| formula | space group | functional | n-type doping limit below the conduction-band bottom [eV] | p-type doping limit above the valence-band top [eV] | lower doping limit [eV] |
|---|---|---|---|---|---|
| CsCu2Te6Y3 | C2/m | the study of doping limits (r²SCAN+rVV10, against HSE06's band edges) | 0.36 | 0.03 | 0.03 |